compound	symmetry	functional	remark	net moment [μB/formula unit]
Cs2TlCu2Cl6	C2/m	r2SCAN+rVV10	-	1.00
LaNbN2	R-3m	r²SCAN	-	0.00
Cs<sub>2</sub>NaRuOF<sub>5</sub>	I4mm, tetragonal	r²SCAN	-	0.00
Ta<sub>4</sub>SnAs<sub>5</sub>	P1, triclinic	r2SCAN+rVV10	-	0.00
AuSbS<sub>3</sub>	Pmmm, orthorhombic	r2SCAN+rVV10	-	0.00
BaSrInTaO6	I-4	r²SCAN	-	0.00
beta-MnTe<sub>2</sub>O<sub>5</sub>	-	r2SCAN+U	-	0.00
Mg7CoMo16O32	I-42m	r2SCAN+U	-	3.00
Mn<sub>4</sub>AlSnGe	P3m1, trigonal	r²SCAN	-	0.00
Co2Ni2Cu	R3m	PBEsol	-	4.31
Ho2Fe3Si5	P4/mnc	r²SCAN	4f moments left out; the magnetic order is undecided	0.00
LiSr<sub>5</sub>GdMg<sub>5</sub>O<sub>12</sub>	P2<sub>1</sub>/m, monoclinic	r²SCAN	the magnetic order is undecided	7.00
TaNiAs	Pnma, orthorhombic	r²SCAN	-	0.00
barium chromate(VI)	I4<sub>1</sub>/a, tetragonal	r²SCAN	-	0.00
CoIrF6	P3	PBEsol	doubtful; another spin order may be lower	2.66
SrFeSiO4	Pnma	r2SCAN+U	the magnetic order is undecided	0.00